Cu₂GeTeS₂ (Imm2) / hybrid DFT (HSE06) / calculated smallest valence-to-conduction band separation at the same k-point: 1.23 eV / calculated Eg (with SOC): 1.00 eV / calculated smallest direct gap including spin–orbit coupling (SOC): 1.22 eV